Formula	Space group	Theory	Largest sphere-integrated Ru moment magnitude [μ_B]	Largest sphere-integrated O moment magnitude [μ_B]
rubidium sodium ruthenium oxide RbNaRu2O8	No. 13	HSE	0.38	0.12